First-principles data

Ge (110) on Ba<sub>3</sub>In<sub>2</sub>O<sub>6</sub> (001), fit 2
functional: r2SCAN+rVV10
interface separation energy: 0.686 J m⁻²
smallest cross-interface atomic separation: 1.89 angstrom

Ir (110) on Cu<sub>3</sub>VSe<sub>4</sub> (110)
functional: r2SCAN+rVV10
remark: this method failed a lab check: work of separation
interface separation energy: 2.79 J m⁻²

InAs (110) on CdZnTe<sub>2</sub> (112) [zincblende (110)]
functional: r2SCAN+rVV10
interface separation work (W<sub>sep</sub>): 1.04 J m⁻²
min. cross-interface atomic distance: 2.44 angstrom
interface dipole potential step: -0.07 eV

AgGaS<sub>2</sub> (101) on cubic ZnS (110)
functional: r2SCAN+rVV10
interface separation energy: 0.731 J m⁻²
smallest cross-interface atomic separation: 2.31 angstrom
interface dipole barrier: -0.173 eV

Pnma TiSi(001) on P63mc Ru7B3(0001)
functional: r2SCAN+rVV10
interface separation energy: 5.18 J m⁻²
smallest cross-interface atomic separation: 2.29 angstrom
Φ(TiSi) − Φ(Ru<sub>7</sub>B<sub>3</sub>): -0.720 eV

Ccce AuSn4(001) on Pbam Ca2SnO4(010)
functional: r2SCAN+rVV10
remark: this method failed a lab check: work of separation
interface separation energy: 1.04 J m⁻²

CuGaS<sub>2</sub> (101) on In<sub>2</sub>Ge<sub>2</sub>O<sub>7</sub> (010)
functional: r2SCAN+rVV10
interface separation energy: 0.837 J m⁻²
smallest cross-interface atomic separation: 1.94 angstrom
interface dipole barrier: 0.0365 eV

Na (110) on NbAs<sub>2</sub> (10-1)
functional: r2SCAN+rVV10
interface separation energy: 1.22 J m⁻²
smallest cross-interface atomic separation: 2.85 angstrom
Φ(Na) − Φ(NbAs<sub>2</sub>): -2.20 eV

Hf (0001) on InVO<sub>4</sub> (010)
functional: r2SCAN+rVV10
remark: this method failed a lab check: work of separation
interface separation energy: 4.21 J m⁻²

PtCoO<sub>2</sub> (01-12) on monoclinic ZrO<sub>2</sub> (11-1)
functional: r2SCAN+rVV10
remark: this method failed a lab check: work of separation
interface separation energy: 1.70 J m⁻²

KH (100) on SrZnF<sub>4</sub> (001)
functional: r2SCAN+rVV10
interface separation energy: 0.526 J m⁻²
smallest cross-interface atomic separation: 2.56 angstrom
interface dipole barrier: -1.47 eV

PbTe (100) on Y<sub>2</sub>SiO<sub>5</sub> (10-1)
functional: r2SCAN+rVV10
interface separation energy: 0.77 J m⁻²
smallest cross-interface atomic separation: 2.49 angstrom
interface dipole barrier: 0.04 eV